* β-Li3N (space group P63/mmc, hexagonal): HSE06 volume of the unit cell 66.52 Å³, number of atoms in the cell 8
* AuAgIn (space group F-43m, cubic): PBEsol unit-cell volume (Z = 4) 258.5 Å³